First-principles data

MgAlCrO4 [Imma] by r²SCAN+U → energy given off in reacting with ice 0.15 eV per molecule